Simulation summary

compound & space group & method & result \\
\hline
Ca$_2$CdNi$_2$ & #71 & PBEsol & volume of the conventional unit cell (10 atoms) 199.1 Å³ \\
Hg5MgSe2Te4 & P3m1 & r2SCAN+rVV10 & volume of the conventional unit cell (Z = 1) 390.7 Å³ \\